Calculated properties

Crystal & Space group & Functional & Remark & Result \\
\hline
LuAgSn & F$\bar{4}$3m, cubic & r2SCAN & - & unit cell volume (12 atoms) 289.6 Å³ \\
delafossite AgAlO$_2$ & R$\bar{3}$m, rhombohedral & MACE-MPA-0 (machine-learned potential) & - & unit cell volume (hexagonal axes, 12 atoms) 138.2 Å³ \\
Pb3Hg2Te5 & C2/m & PBEsol & - & unit cell volume (20 atoms) 615.3 Å³ \\
Ag$_4$SiGeSe$_6$ & Cm, monoclinic & PBEsol & - & unit cell volume (24 atoms) 588.8 Å³ \\
Hf$_4$GaS$_8$ & F$\bar{4}$3m, cubic & r2SCAN & - & unit cell volume 1125 Å³; number of formula units Z 4; volume per atom 21.63 Å³ \\
BaPdAs2 & Cmcm & r2SCAN & - & unit cell volume 377.9 Å³; number of formula units Z 4; volume per atom 23.62 Å³ \\
Ga$_2$AlPSb$_2$ & P3m1, trigonal & PBE & - & unit cell volume 162.0 Å³; number of atoms in the cell 6 \\
YNiAl4Ge2 & R-3m & r2SCAN & - & unit cell volume (hexagonal axes) 442.6 Å³; number of atoms in the cell 24 \\
Ba$_4$PdRe$_2$O$_{12}$ & C2/m, monoclinic & r2SCAN & - & unit cell volume 548.7 Å³; number of formula units Z 2 \\
Cs$_2$DyTmSe$_4$ & P2/m, monoclinic & r2SCAN+rVV10 & - & unit cell volume 250.7 Å³; number of atoms in the cell 8; volume per atom 31.34 Å³ \\
Hf$_3$MoW$_2$N$_6$ & R32, rhombohedral & PET-MAD-S 1.6 (machine-learned potential) & - & unit cell volume (hexagonal axes) 452.1 Å³; number of atoms in the cell 36 \\
Sr$_2$ZrTiO$_6$ & I4/m, tetragonal & BLYP & - & unit cell volume 270.5 Å³; number of atoms in the cell 20 \\
C$_{20}$H$_{20}$CuF$_6$N$_4$P & I$\bar{4}$, tetragonal & r2SCAN+rVV10 & - & unit cell volume (104 atoms) 1012 Å³ \\
YCo$_2$Ge & Cmcm, orthorhombic & PBEsol & - & unit cell volume (16 atoms) 249.4 Å³ \\
Sc$_5$N$_4$ & R$\bar{3}$m, rhombohedral & r2SCAN+D3(BJ) & - & unit cell volume (hexagonal axes, Z = 3) 344.3 Å³; volume per atom 12.75 Å³ \\
Ta3RhH & Ama2 & r2SCAN+rVV10 & - & unit cell volume 280.2 Å³; number of formula units Z 4 \\
Na$_5$AuO$_2$S & P4/mmm, tetragonal & PET-OMAD-S (machine-learned potential) & - & unit cell volume (Z = 1) 174.6 Å³ \\
Zn$_2$MgO$_3$ & P$\bar{3}$m1, trigonal & MACE-MPA-0 (machine-learned potential) & - & unit cell volume (Z = 1) 60.02 Å³; volume per atom 10.00 Å³ \\
PbBi$_2$Ta$_2$O$_9$ & Fmm2, orthorhombic & r2SCAN & - & unit cell volume (56 atoms) 790.2 Å³; volume per atom 14.11 Å³ \\
ScPd$_5$Al$_4$ & P4/mmm, tetragonal & r2SCAN & - & unit cell volume (Z = 1) 149.0 Å³; volume per atom 14.90 Å³ \\
Ba$_2$Co$_3$P$_3$ & Immm, orthorhombic & r2SCAN & - & unit cell volume (Z = 4) 665.7 Å³ \\
Ti$_2$Fe$_2$Rh$_2$GaAl & P$\bar{4}$m2, tetragonal & HSE06 & - & unit cell volume 103.4 Å³; number of formula units Z 1 \\
Hg$_2$AgF$_3$ & P$\bar{3}$m1, trigonal & SevenNet-0 (machine-learned potential) & - & unit cell volume (Z = 1) 96.17 Å³ \\
HfZrTi$_2$O$_8$ & P$\bar{4}$2m, tetragonal & SevenNet-l3i5 (machine-learned potential) & - & unit cell volume 129.7 Å³; number of atoms in the cell 12; volume per atom 10.81 Å³ \\
ordered Ta$_{2.5}$Nb$_{0.5}$C$_2$ & C2/m, monoclinic & PBEsol & - & unit cell volume (20 atoms) 253.4 Å³ \\
ScTi2Zn6 & P6/mmm & PET-MAD-S 1.6 (machine-learned potential) & - & unit cell volume (9 atoms) 139.8 Å³ \\
wurtz-kesterite Li$_2$ZnSnS$_4$ & - & r2SCAN & - & unit cell volume 342.9 Å³; number of atoms in the cell 16 \\
AuCu$_3$ & Pmm2, orthorhombic & PBEsol & - & unit cell volume 51.84 Å³; number of formula units Z 1; volume per atom 12.96 Å³ \\
Mo$_2$SSe$_3$ & P3m1, trigonal & GFN1-xTB (tight binding) & doubtful: it relaxed to a cell whose proportions differ from the given one's by over 8% & unit cell volume 117.6 Å³; number of formula units Z 1; volume per atom 19.60 Å³ \\
Ti$_3$V$_3$C$_4$ & P3m1, trigonal & PET-OMat-S (machine-learned potential) & - & unit cell volume 114.6 Å³; number of formula units Z 1; volume per atom 11.46 Å³ \\
CoAgTe$_4$ & P2/m, monoclinic & rev-vdW-DF2 & - & unit cell volume (6 atoms) 149.0 Å³; volume per atom 24.84 Å³ \\
Ti$_2$SiB$_2$ & Cmmm, orthorhombic & r2SCAN & - & unit cell volume 114.4 Å³; number of formula units Z 2 \\